DFT results

a fcc Pt (100)/tetragonal Sr2TiO4 (001) stack was studied in r²SCAN+rVV10, where its shortest nearest-neighbor distance across the interface equals 2.16 angstrom and its dipole-induced potential shift at the interface equals 4.00 eV.
Within r²SCAN+rVV10, a hexagonal CrSb (10-11)/cubic ZnSe2 (100) stack is found to have a shortest nearest-neighbor distance across the interface of 2.39 angstrom and a dipole-induced potential shift at the interface of -1.05 eV.
P6222 TaGe2(0001) on P-3c1 Mg4Nb2O9(0001) was studied in r²SCAN+rVV10, where its shortest nearest-neighbor distance across the interface equals 2.12 angstrom and its dipole-induced potential shift at the interface equals 2.07 eV.
Pm-3m YPd3(100) on Fm-3m CaS(100) was studied in r²SCAN+rVV10, where its shortest nearest-neighbor distance across the interface equals 2.77 angstrom and its dipole-induced potential shift at the interface equals 0.93 eV.
Within r²SCAN+rVV10, an orthorhombic ZrGe2 (010)/orthorhombic InS (010) stack is found to have a shortest nearest-neighbor distance across the interface of 2.47 angstrom and a dipole-induced potential shift at the interface of -2.49 eV.
Within r²SCAN+rVV10, a tetragonal Pd4Se (100)/monoclinic As2Te3 (001) stack is found to have a shortest nearest-neighbor distance across the interface of 2.39 angstrom and a dipole-induced potential shift at the interface of 0.46 eV.
Within r²SCAN+rVV10, Fm-3m PrH2(111) on Cm ScAl3N4(010) [wurtzite (11-20)] is found to have a shortest nearest-neighbor distance across the interface of 1.70 angstrom and a dipole-induced potential shift at the interface of 0.07 eV.
an orthorhombic Cu2SnTe3 (101)/cubic HfO2 (111) stack was studied in r²SCAN+rVV10, where its shortest nearest-neighbor distance across the interface equals 2.04 angstrom and its dipole-induced potential shift at the interface equals 0.0462 eV.